We ran r2SCAN with HSE06 band edges on the NiSi₂/Si(111) contact, with interfacial Al (remark: this method failed its lab check) and found that its electron barrier is 0.69 eV and its hole barrier is 0.43 eV.